First-principles data

According to DFT-r2SCAN, MnInSi in P$\bar{1}$ has an average volume per atom of 17.2 Å^3/atom.